DFT results

formula	symmetry	theory	spin magnetic moment μS on the europium atom [μB]
tetragonal europium vanadate	I41/amd	BEEF-vdW	6.15